Formula  Symmetry  Theory  Remark  Net magnetic moment [μB/formula unit]
F6Mg2Mn  P-31m  r2SCAN+U  the magnetic order is undecided  0.00